[DFT-r2SCAN] Zr₃CP (Cmcm, #63): ε1 at 633 nm = 2.1, ε2 at 633 nm = 19
[DFT (LDA)] Au6InSb (Pmm2) (remark: doubtful: the k-mesh, or the interpolation on it, may be too coarse): DOS within ~0.2 eV of EF = 0.314 states/eV per atom
[DFT-r2SCAN] Na₆BrCl₅ (C2/m, #12): energy above the ground-state hull = 4 meV/atom, cohesive energy of the solid = 3.23 eV atom⁻¹, density = 2.40 g/cm3
[DFT-r2SCAN] CuAlTeO₆ (P4₂nm, #102): elastic stiffness constant C11 = 286 GPa, elastic stiffness constant C12 = 176 GPa, elastic stiffness constant C13 = 130 GPa, elastic stiffness constant C33 = 464 GPa, elastic stiffness constant C44 = 131 GPa, elastic stiffness constant C66 = 198 GPa